{"formula": "triclinic Cr₃As₂O₈", "sg": "P1̄", "xc": "r2SCAN", "remark": "not the ground state", "conventional cell volume (13 atoms) [Å³]": 166.7, "volume per atom [Å³]": 12.83}
{"formula": "rhombohedral ScSiSe₃", "sg": "R3̄", "xc": "PET-MAD-S 1.6+D3(BJ) (machine-learned potential)", "unit cell volume (hexagonal axes) [Å³]": 725.3, "number of atoms in the cell": 30}
{"formula": "trigonal Pb₂H₂O₂ClBr", "sg": "P3m1", "xc": "r2SCAN+SOC", "cell volume (8 atoms) [Å³]": 155.9}
{"formula": "tetragonal Hf-Pd compound Hf₂Pd", "sg": "I4/mmm", "xc": "PBE", "volume of the unit cell (Z = 2) [Å³]": 117.8}
{"formula": "rhombohedral Pt-Pd-Bi compound Pt₃PdBi₈", "sg": "R3̄", "xc": "PBE", "volume of the unit cell (hexagonal axes) [Å³]": 957.3, "number of atoms in the cell": 36, "volume per atom [Å³]": 26.59}
{"formula": "monoclinic calcium copper fluoride CaCuF₄", "sg": "P2₁/c", "xc": "r2SCAN", "volume of the conventional unit cell (Z = 2) [Å³]": 163.5}
{"formula": "Sr2CdZnO4", "sg": "Cm", "xc": "r2SCAN", "cell volume V (16 atoms) [Å³]": 229.9}
{"formula": "HfSe2", "sg": "P63mc", "xc": "PBE", "unit cell volume (Z = 2) [Å³]": 177.5}
{"formula": "Sc2GaAlO6", "sg": "Cm", "xc": "SevenNet-l3i5 (machine-learned potential)", "unit cell volume [Å³]": 227.7, "number of atoms in the cell": 20, "volume per atom [Å³]": 11.39}
{"formula": "trigonal La-Au-Ag compound La₆AuAg₂", "sg": "P3̄m1", "xc": "PET-OMAD-S (machine-learned potential)", "conventional cell volume [Å³]": 257.6, "number of atoms in the cell": 9}
{"formula": "SiO2", "sg": "P3121", "xc": "r2SCAN+rVV10", "conventional cell volume (9 atoms) [Å³]": 110.3}
{"formula": "rhombohedral manganese scandium hafnium nitride MnScHf₃N₅", "sg": "R3m", "xc": "r2SCAN", "unit cell volume (hexagonal axes, 30 atoms) [Å³]": 344.7, "volume per atom [Å³]": 11.49}